Computed values

| compound | space group | theory | result |
|---|---|---|---|
| Co1 Pd1 Zn1 Zr1 | No. 216 | r2SCAN | volume of the conventional unit cell (Z = 4) 244.5 Å³ |
| Cs1 F6 K1 Pb1 | No. 156 | PBEsol | unit cell volume (Z = 1) 164.5 Å³; volume per atom 18.28 Å³ |
| Al6 S1 Se5 | No. 156 | r2SCAN+D4 | cell volume V 293.8 Å³; number of atoms in the cell 12 |
| B4 Mn2 W1 | No. 71 | r2SCAN | unit cell volume (Z = 2) 119.4 Å³ |
| ClOF3 | Cm | r2SCAN+rVV10 | unit cell volume (Z = 2) 137.5 Å³ |
| Cu2 Mo1 | No. 15 | EAM (force field) | conventional cell volume 166.0 Å³; number of atoms in the cell 12 |
| Ir1 Ru3 | No. 25 | r2SCAN | cell volume 54.64 Å³; number of formula units Z 1 |
| In4 Sr1 | No. 139 | PBE | unit cell volume (10 atoms) 308.0 Å³ |